Q: What does r2SCAN+U give for rhombohedral Ni8Sn7V(BO3)16 [R-3, rhombohedral] (remark: the magnetic order is undecided)?
A: The largest atomic moment is 1.74 μB, the magnetisation is 0.02 T and the lead of parallel spins over the best other order is -3 meV per magnetic atom.

Task: estimate the HSE06 hybrid DFT result for orthorhombic LaAgPt2Zn2 [Cccm, orthorhombic].
Answer: calculated band gap 0.0 eV

Task: estimate the r2SCAN meta-GGA result for orthorhombic ScZr2FeCu2Al3 [Amm2, orthorhombic].
Answer: plasma frequency 1.79 eV, rms Fermi velocity 1.98 ×10⁵ m/s, resistivity times mean free path 33.0 ×10⁻¹⁶ Ω m², lowest plasma frequency 1.29 eV, highest plasma frequency 2.21 eV and resistivity times mean free path along best axis 24.2 ×10⁻¹⁶ Ω m²

Q: What does HSE06 hybrid DFT give for trigonal Cs5KSbAs [P3m1, trigonal] (2 + 2 superlattice)?
A: The calculated band gap is 0.4 eV.

Task: estimate the r2SCAN+rVV10 result for trigonal WMo2Te4Se2 [P3m1, trigonal].
Answer: electrons per atom (filled shells, Te 5p) 4.1, band centre from the valence band top (filled shells, Te 5p) -3.23 eV, electrons per atom (filled shells, Se 4p) 4.2 and band centre from the valence band top (filled shells, Se 4p) -3.81 eV

Task: estimate the r2SCAN+rVV10 result for cubic ordered Ba0.25Sr0.75Te [Pm-3m, cubic].
Answer: electrons per atom (filled shells, Ba 5p) 6.0, band centre from the valence band top (filled shells, Ba 5p) -12.36 eV, electrons per atom (filled shells, Te 5s) 1.8, band centre from the valence band top (filled shells, Te 5s) -9.60 eV, electrons per atom (filled shells, Te 5p) 5.4 and band centre from the valence band top (filled shells, Te 5p) -1.22 eV

Task: estimate the optB88-vdW result for the point defect Te_{I} in orthorhombic Li3BrI2 [Imm2, orthorhombic] (1 in 18).
Answer: net spin moment of the cell 1 μB and largest spin moment on one atom 0.717 μB

Q: What does r2SCAN meta-GGA give for SrSc2O2 [P4/nmm] (remark: the magnetic order is undecided)?
A: The largest atomic moment is 0.10 μB, the magnetisation is 0.03 T and the size of the spin polarisation at Fermi level is 6 %.

Task: estimate the r2SCAN meta-GGA result for triclinic NiSi3P2 [P1, triclinic].
Answer: bulk modulus 119 GPa

Q: What does HSE06 hybrid DFT give for LuTiTaO6 [Pna21]?
A: The energy of formation is -3.3 eV/atom.

Task: estimate the r2SCAN+rVV10 result for amorphous Y0.83Si0.17O0.744N0.561 (remark: a learned potential made the glass).
Answer: mean Born charge (N) -2.94 e, mean Born charge (O) -2.50 e, mean Born charge (Si) 2.98 e and mean Born charge (Y) 3.61 e

Q: What does r2SCAN meta-GGA give for orthorhombic CaPtGe [Imm2, orthorhombic]?
A: The elastic constant (C44) is 46.7 GPa, the elastic constant (C55) is 53.3 GPa and the elastic constant (C66) is 36.1 GPa.

Task: estimate the r2SCAN meta-GGA result for tetragonal ScTiRuRh [P4mm, tetragonal].
Answer: wavelength (dip in reflectance) 420 nm and reflectance (dip in reflectance) 48 %

Q: What does r2SCAN+D4 give for beta-MoTe2?
A: The shear modulus is 16 GPa and the Young's modulus is 43 GPa.

Task: estimate the DFT (PBEsol) result for tetragonal La2PtAg [P4/mmm, tetragonal].
Answer: volume 25 Å³/atom

Task: estimate the HSE06 hybrid DFT result for tetragonal Nb2VAu2 [I4/mmm, tetragonal].
Answer: energy of formation -0.2 eV/atom